Q: What does r²SCAN+U give for calcite-type FeBO3 [R-3c] (temperature: 300) (remark: without scattering by spins)?
A: The r2SCAN+U Boltzmann-transport lattice thermal conductivity κ_l along the highest-κ direction at 300 K is 17.58 W/m·K, the directionally averaged isotopically pure lattice thermal conductivity κ_lat at 300 K from the Boltzmann transport equation with r²SCAN+U is 17.28 W/m·K, the BTE-calculated LTC along the a axis at 300 K using r2SCAN+U is 17.58 W/m·K, the b-axis lattice thermal conductivity κ_l at T = 300 K from Boltzmann transport theory at the r²SCAN+U level is 17.58 W/m·K and the c-axis lattice thermal conductivity at 300 K from the Boltzmann transport equation with r2SCAN+U is 15.95 W/m·K.